DFT results

Ag2Bi2S6U (C2/m) | r²SCAN+rVV10 shifted to the HSE06 gap | refractive index at 589 nm at 36° to the c axis 3.08 | index of refraction along b at a wavelength of 589 nm 3.46 | refractive index n at 15° from [100] (λ = 589 nm) 3.82